DFT results

GGA-PBE predicts that MnFePtNi5 (Pmmm) (remark: another spin order may be lower) has a magnetic moment per formula unit of 9.97 μB.